When Ti2Pt2InSb (space group I-42d) is calculated with DFT-r2SCAN, the vibrational entropy (50 K) is 19.8 J/(mol K), the vibrational entropy (100 K) is 66.6 J/(mol K), the vibrational entropy (200 K) is 146.4 J/(mol K), the vibrational entropy (298 K) is 201.0 J/(mol K), the vibrational entropy (600 K) is 302.4 J/(mol K) and the vibrational entropy (1000 K) is 378.0 J/(mol K). We ran r²SCAN+rVV10 on orthorhombic CsSmMnSe3 (space group Cmcm) and found that its vibrational entropy (50 K) is 45.0 J/(mol K), its vibrational entropy (100 K) is 108.6 J/(mol K), its vibrational entropy (200 K) is 198.0 J/(mol K), its vibrational entropy (298 K) is 254.4 J/(mol K), its vibrational entropy (600 K) is 357.0 J/(mol K) and its vibrational entropy (1000 K) is 433.2 J/(mol K). We ran DFT-r2SCAN on cubic Ti3Sb and found that its vibrational entropy (50 K) is 7.6 J/(mol K), its vibrational entropy (100 K) is 34.0 J/(mol K), its vibrational entropy (200 K) is 85.2 J/(mol K), its vibrational entropy (298 K) is 121.2 J/(mol K), its vibrational entropy (600 K) is 188.4 J/(mol K) and its vibrational entropy (1000 K) is 238.8 J/(mol K). When rhombohedral GaAlO3 (space group R32) is calculated with DFT-r2SCAN, the vibrational entropy (50 K) is 1.5 J/(mol K), the vibrational entropy (100 K) is 9.5 J/(mol K), the vibrational entropy (200 K) is 37.0 J/(mol K), the vibrational entropy (298 K) is 66.5 J/(mol K), the vibrational entropy (600 K) is 137.0 J/(mol K) and the vibrational entropy (1000 K) is 196.5 J/(mol K). When MnFe15 (space group Pm-3m) is calculated with DFT-r2SCAN, the vibrational entropy (50 K) is 16 J/(mol K), the vibrational entropy (100 K) is 94 J/(mol K), the vibrational entropy (200 K) is 277 J/(mol K), the vibrational entropy (298 K) is 414 J/(mol K), the vibrational entropy (600 K) is 678 J/(mol K) and the vibrational entropy (1000 K) is 880 J/(mol K). We ran DFT-r2SCAN on monoclinic Ca2Pt2Ge (space group C2/c) and found that its vibrational entropy (50 K) is 24.5 J/(mol K), its vibrational entropy (100 K) is 72.5 J/(mol K), its vibrational entropy (200 K) is 145.0 J/(mol K), its vibrational entropy (298 K) is 191.5 J/(mol K), its vibrational entropy (600 K) is 277.0 J/(mol K) and its vibrational entropy (1000 K) is 340.0 J/(mol K). When trigonal MgSb4Te7 (space group P-3m1) is calculated with r²SCAN+rVV10, the vibrational entropy (50 K) is 106 J/(mol K), the vibrational entropy (100 K) is 253 J/(mol K), the vibrational entropy (200 K) is 442 J/(mol K), the vibrational entropy (298 K) is 557 J/(mol K), the vibrational entropy (600 K) is 764 J/(mol K) and the vibrational entropy (1000 K) is 917 J/(mol K). When orthorhombic Ca2Pb (space group Pnma) is calculated with DFT-r2SCAN, the vibrational entropy (50 K) is 21.9 J/(mol K), the vibrational entropy (100 K) is 54.6 J/(mol K), the vibrational entropy (200 K) is 99.6 J/(mol K), the vibrational entropy (298 K) is 128.1 J/(mol K), the vibrational entropy (600 K) is 179.4 J/(mol K) and the vibrational entropy (1000 K) is 217.5 J/(mol K). In experiments on Ca2Pb (Pnma), the standard entropy is 105.5 J/(mol K) (298 K). We ran r²SCAN+U on rhombohedral InAlCr2O6 (space group R3) and found that its vibrational entropy (50 K) is 4 J/(mol K), its vibrational entropy (100 K) is 23 J/(mol K), its vibrational entropy (200 K) is 83 J/(mol K), its vibrational entropy (298 K) is 145 J/(mol K), its vibrational entropy (600 K) is 289 J/(mol K) and its vibrational entropy (1000 K) is 409 J/(mol K). We ran DFT-r2SCAN on Ca5V3O13 (space group P63/m) and found that its vibrational entropy (50 K) is 34 J/(mol K), its vibrational entropy (100 K) is 118 J/(mol K), its vibrational entropy (200 K) is 298 J/(mol K), its vibrational entropy (298 K) is 443 J/(mol K), its vibrational entropy (600 K) is 754 J/(mol K) and its vibrational entropy (1000 K) is 1008 J/(mol K). We ran DFT-r2SCAN on orthorhombic Sc7In3N2 (space group Cmmm) and found that its vibrational entropy (50 K) is 23 J/(mol K), its vibrational entropy (100 K) is 94 J/(mol K), its vibrational entropy (200 K) is 229 J/(mol K), its vibrational entropy (298 K) is 330 J/(mol K), its vibrational entropy (600 K) is 527 J/(mol K) and its vibrational entropy (1000 K) is 677 J/(mol K). We ran r²SCAN+U on rhombohedral GaCrF6 (space group R-3) and found that its vibrational entropy (50 K) is 7.2 J/(mol K), its vibrational entropy (100 K) is 35.2 J/(mol K), its vibrational entropy (200 K) is 102.4 J/(mol K), its vibrational entropy (298 K) is 160.8 J/(mol K), its vibrational entropy (600 K) is 283.2 J/(mol K) and its vibrational entropy (1000 K) is 381.6 J/(mol K). We ran DFT-r2SCAN on trigonal Ga2Al4O9 (space group P-3c1) and found that its vibrational entropy (50 K) is 3 J/(mol K), its vibrational entropy (100 K) is 22 J/(mol K), its vibrational entropy (200 K) is 99 J/(mol K), its vibrational entropy (298 K) is 183 J/(mol K), its vibrational entropy (600 K) is 392 J/(mol K) and its vibrational entropy (1000 K) is 570 J/(mol K). We ran r²SCAN+rVV10 on rhombohedral K4CdP2 (space group R-3m) and found that its vibrational entropy (50 K) is 49.0 J/(mol K), its vibrational entropy (100 K) is 124.6 J/(mol K), its vibrational entropy (200 K) is 227.5 J/(mol K), its vibrational entropy (298 K) is 292.6 J/(mol K), its vibrational entropy (600 K) is 412.3 J/(mol K) and its vibrational entropy (1000 K) is 500.5 J/(mol K). When triclinic Ho2Zn(SO4)2(TeO3)2 (space group P-1) is calculated with DFT-r2SCAN, the vibrational entropy (50 K) is 38 J/(mol K), the vibrational entropy (100 K) is 126 J/(mol K), the vibrational entropy (200 K) is 292 J/(mol K), the vibrational entropy (298 K) is 426 J/(mol K), the vibrational entropy (600 K) is 722 J/(mol K) and the vibrational entropy (1000 K) is 968 J/(mol K). We ran DFT-r2SCAN on RbTmO2 (space group R-3m) and found that its vibrational entropy (50 K) is 11.2 J/(mol K), its vibrational entropy (100 K) is 35.2 J/(mol K), its vibrational entropy (200 K) is 78.0 J/(mol K), its vibrational entropy (298 K) is 110.4 J/(mol K), its vibrational entropy (600 K) is 174.8 J/(mol K) and its vibrational entropy (1000 K) is 224.4 J/(mol K).